{"compound": "MnNi2Pt", "space_group": "No. 123", "method": "DFT (PBE)", "PBE magnetocrystalline anisotropy field [T]": 17.5, "magnetic hardness parameter κ (PBE)": 2.80, "theoretical maximum magnetic energy product from PBE [kJ/m³]": 247, "PBE magnetic polarization μ_0M [T]": 1.12}